[r2SCAN with HSE06 band edges] lithium orthogermanate [Cmcm], antisite Ge on the Li sublattice, at (0.16, 0, 0) on a 8e lattice site (remark: further charges may be stable): N_unpaired (q = +3) = 0.00, N_unpaired (q = +1) = 0.00, N_unpaired (q = 0) = 1, N_unpaired (q = -1) = 0.00
[r2SCAN+rVV10 with HSE06 band edges] titanium trisulfide [P2_1/m], Ti vacancy: N_unpaired (q = -1) = 1, N_unpaired (q = -2) = 0.00